DFT results

Crystal; Symmetry; Case; expt.; Theory; Remark; Result
BaSr2ZnO4; Cmcm, #63; -; -; r2SCAN; -; "electron effective mass along a 0.38 m₀; electron effective mass along the c axis 0.43 m₀; m_e* along b 0.67 m₀"
TiO(SeO4); Pnma; -; -; r2SCAN; -; "m_e* along b 0.40 m₀; electron effective mass along the c axis 12 m₀"
TbTaO4; C2/c, #15; -; -; r2SCAN; -; "C11 291 GPa; C12 85.5 GPa; C13 151 GPa; C22 247 GPa; C23 104 GPa; C33 301 GPa"
(10-10)-oriented Ti2RuAl3 surface; P63/mmc, #194; 8.8 Å film; -; HISS+SOC; -; vacuum work function 3.9 eV
PdCo2Sn2; Pmma, #51; -; -; MACE-MPA-0 (machine-learned potential); -; cell volume per atom 16 Å³/atom
Nd4N2Te3; Pnma; -; -; r²SCAN+rVV10; -; "highest phonon frequency ω_max 622 cm⁻¹; DOS-weighted average phonon frequency ω_av 186 cm⁻¹; Θ_D from the first moment of the phonon DOS 356 K; maximum phonon gap 152 cm⁻¹; zero-point energy correction 34.6 meV per atom; isochoric specific heat capacity (298 K) 0.206 kJ/(kg K)"
C3S8; P-1, #2; -; -; GAM; -; hole effective mass (harmonic mean over directions) 2.085 m₀
KLiOsBr6; P-31c, #163; -; -; r²SCAN+rVV10; -; net magnetization 0.085 T
K2Ga3; I4/mmm, #139; -; -; r²SCAN with spin–orbit coupling; -; "spin-orbit-induced spin splitting in the valence band 0.00 meV; α (VB spin splitting) 0.00 eV Å; magnitude of the conduction-band spin splitting 0.00 meV; coefficient α of the linear-in-k spin splitting in the conduction band 0.00 eV Å"
cristobalite-like BPO4; -; at 8 GPa; "BPO4 (I-4) at ambient pressure: a = 4.33 Å (powder, X-ray diffraction); BPO4 (tetragonal, I-4): density 2.804 g/cm³ (X-ray density, grown by chemical transport)"; r2SCAN; -; "unit-cell edge length a 4.121 Å; c lattice constant 6.647 Å; ρ 3.111 g/cc; average distance from each atom to its closest neighbor 1.465 Å; shortest center-to-vertex distance in the O coordination polyhedron 1.454 Å; distance from oxygen to the furthest atom in its first coordination sphere 1.522 Å"
Hf2IrIn; P4/mmm, #123; -; -; r2SCAN; -; "mean Hf Bader volume 15.1 Å³; mean Ir Bader volume 22.4 Å³; mean In Bader volume 24.8 Å³"
(10-1)-oriented BaGaH5 surface; Pmn21, #31; -; -; r2SCAN; "about 0.8 eV less on a face of like energy; a learned potential puts a cut that couldn't be used 0.14 J/m² lower"; "surface electron affinity at the semilocal level 3.03 eV; surface IE (semilocal DFT) 6.62 eV"